Calculated properties

* Sr4BiAs2 (I-42d): r2SCAN+rVV10 electron occupation of the 4p subshell per arsenic atom 4.8, barycentre of the filled part of the As 4p band referenced to the Fermi energy -1.00 eV
* Y3InN (Pm-3m), +0.75% biaxial strain in the (001) plane: PET-OMat-S (machine-learned potential) mean atomic volume 22.6 Å³ per atom